Calculated properties

We ran PET-OMAD-S (machine-learned potential) on Mg4SiGeO8 in F-43m and found that its mean atomic volume is 9.8 Å³ per atom.

When CuHgTeI in Pna2_1 is calculated with HSE06 hybrid DFT, the calculated bandgap energy is 1.71 eV.